First-principles data

compound	case	functional	remark	shift of the electron barrier (doped less clean) [eV]
Si→As substitution at the PtSi(001)/Si(001) junction interface	0.84×10¹⁴/cm²	HSE06	a nearly equal site gives another shift; an idealized interface; the same calculation in r2SCAN failed its lab check	-0.23
Te substituting for Si at the sevenfold-coordinated CoSi2(001)/Si(001) interface	0.84×10¹⁴/cm²	r2SCAN	an idealized interface; this method failed its lab check	-0.06
Te_Ge or Te_Si substitutional defect at the CoSi2(001)/Si0.5Ge0.5(001) interface	1.62×10¹⁴/cm²	HSE06	a lone dopant may differ; an idealized interface; the same calculation in r2SCAN failed its lab check	-0.12
In in place of Si at the interface of C49-TiSi2(010) on Si(001)	1.69×10¹⁴ per cm²	r2SCAN	a nearly equal site gives another shift; an idealized interface; this method failed its lab check	0.16
interfacial Co_Ni in NiSi(001)/Si(001)	1.12×10¹⁴/cm²	HSE06	an idealized interface; the same calculation in r2SCAN failed its lab check	-0.04